DFT results

- In9Ag2Sr3 (Immm): r2SCAN meta-GGA plasma frequency 3.19 eV, rms Fermi velocity 6.68 ×10⁵ m/s, resistivity times mean free path 34.5 ×10⁻¹⁶ Ω m², lowest plasma frequency 2.46 eV, highest plasma frequency 3.81 eV, resistivity times mean free path along best axis 25.5 ×10⁻¹⁶ Ω m²
- Fe17Ce2C3 (R-3m): r2SCAN meta-GGA plasma frequency 1.85 eV, rms Fermi velocity 1.59 ×10⁵ m/s, resistivity times mean free path 26.7 ×10⁻¹⁶ Ω m², lowest plasma frequency 1.80 eV, highest plasma frequency 1.95 eV, resistivity times mean free path along best axis 25.8 ×10⁻¹⁶ Ω m²
- Zr2ScN3 (Immm): r2SCAN meta-GGA plasma frequency 6.80 eV, rms Fermi velocity 9.03 ×10⁵ m/s, resistivity times mean free path 9.96 ×10⁻¹⁶ Ω m², lowest plasma frequency 5.87 eV, highest plasma frequency 7.31 eV, resistivity times mean free path along best axis 8.90 ×10⁻¹⁶ Ω m²
- AgIrSr5 (C2/c): r2SCAN meta-GGA plasma frequency 1.72 eV, rms Fermi velocity 2.91 ×10⁵ m/s, resistivity times mean free path 53.7 ×10⁻¹⁶ Ω m², lowest plasma frequency 1.53 eV, highest plasma frequency 1.91 eV, resistivity times mean free path along best axis 44.6 ×10⁻¹⁶ Ω m²
- Sn2Nb3Hf3 (R32): r2SCAN meta-GGA plasma frequency 3.39 eV, rms Fermi velocity 2.67 ×10⁵ m/s, resistivity times mean free path 12.6 ×10⁻¹⁶ Ω m², lowest plasma frequency 3.28 eV, highest plasma frequency 3.45 eV, resistivity times mean free path along best axis 12.2 ×10⁻¹⁶ Ω m²
- Bi3Zr (Cmcm): r2SCAN+rVV10 plasma frequency 3.89 eV, rms Fermi velocity 5.96 ×10⁵ m/s, resistivity times mean free path 21.5 ×10⁻¹⁶ Ω m², lowest plasma frequency 3.14 eV, highest plasma frequency 4.82 eV, resistivity times mean free path along best axis 15.3 ×10⁻¹⁶ Ω m²
- Sn3WNb12 (Pmmm): r2SCAN meta-GGA plasma frequency 2.70 eV, rms Fermi velocity 2.48 ×10⁵ m/s, resistivity times mean free path 18.3 ×10⁻¹⁶ Ω m², lowest plasma frequency 2.52 eV, highest plasma frequency 2.87 eV, resistivity times mean free path along best axis 17.7 ×10⁻¹⁶ Ω m²
- Nb3Ti3Si2 (R32): r2SCAN meta-GGA plasma frequency 3.43 eV, rms Fermi velocity 2.43 ×10⁵ m/s, resistivity times mean free path 10.9 ×10⁻¹⁶ Ω m², lowest plasma frequency 3.35 eV, highest plasma frequency 3.59 eV, resistivity times mean free path along best axis 9.95 ×10⁻¹⁶ Ω m²
- Co3Fe4 (I4/mmm): r2SCAN meta-GGA plasma frequency 6.59 eV, rms Fermi velocity 7.29 ×10⁵ m/s, resistivity times mean free path 10.6 ×10⁻¹⁶ Ω m², lowest plasma frequency 6.38 eV, highest plasma frequency 6.69 eV, resistivity times mean free path along best axis 9.75 ×10⁻¹⁶ Ω m²
- GaNbZr2 (P4/mmm): r2SCAN meta-GGA plasma frequency 4.49 eV, rms Fermi velocity 3.62 ×10⁵ m/s, resistivity times mean free path 9.65 ×10⁻¹⁶ Ω m², lowest plasma frequency 2.99 eV, highest plasma frequency 5.08 eV, resistivity times mean free path along best axis 7.71 ×10⁻¹⁶ Ω m²
- Ga4Cu3CoY2 (P-4m2): r2SCAN meta-GGA plasma frequency 3.39 eV, rms Fermi velocity 4.32 ×10⁵ m/s, resistivity times mean free path 19.5 ×10⁻¹⁶ Ω m², lowest plasma frequency 2.78 eV, highest plasma frequency 3.65 eV, resistivity times mean free path along best axis 16.8 ×10⁻¹⁶ Ω m²
- SnTi4SbN2 (P-6m2): r2SCAN meta-GGA plasma frequency 4.44 eV, rms Fermi velocity 4.16 ×10⁵ m/s, resistivity times mean free path 11.6 ×10⁻¹⁶ Ω m², lowest plasma frequency 2.77 eV, highest plasma frequency 5.08 eV, resistivity times mean free path along best axis 8.81 ×10⁻¹⁶ Ω m²